Calculations on V$_6$Cr$_5$In [Immm] with DFT-HSE06 yield a unit cell volume (24 atoms) of 307.6 Å³. With DFT-PBEsol, we obtain for PrRh2Si2 [I4/mmm, No. 139] a unit cell volume (10 atoms) of 164.2 Å³.